SrAg2GeSeS3 in P1 / HSE06+SOC / σ/τ (undoped, best-conducting axis, 600 K): 1.9e-05 ×10¹⁸ per Ω m s / σ/τ (undoped, best-conducting axis, 900 K): 0.0020 ×10¹⁸ per Ω m s / σ/τ (no doping, second principal direction, T = 600 K): 1.4e-05 ×10¹⁸ per Ω m s / σ/τ (no doping, second principal direction, T = 900 K): 0.0015 ×10¹⁸ per Ω m s / relaxation-time-normalized conductivity at 600 K (undoped, third-highest principal value): 8.3e-06 ×10¹⁸ per Ω m s / relaxation-time-normalized conductivity at 900 K (undoped, third-highest principal value): 0.00091 ×10¹⁸ per Ω m s
Ba<sub>2</sub>YPd<sub>3</sub>Sb<sub>4</sub> in P-4m2 / r²SCAN+rVV10 / λ<sub>dip</sub> (reflectance): 600 nm / reflectance at the dip: 34 %